Calculated properties

Calculations on AlInSbBi [Pmm2] with DFT (r2SCAN) yield a volume of the unit cell of 134.8 Å³ and a number of formula units Z of 1.

With DFT (r2SCAN), we obtain for ThScFe₂C₂ [P4̄m2] a volume of the unit cell of 92.76 Å³ and a number of formula units Z of 1.

Calculations on PbGe2SSe2 [P-3m1] with optB88-vdW yield a volume of the unit cell of 148.9 Å³ and a number of formula units Z of 1.

With DFT (PBEsol), we obtain for LaTiNi₂Ge₂ [P3̄m1] a volume of the unit cell of 101.3 Å³ and a number of formula units Z of 1.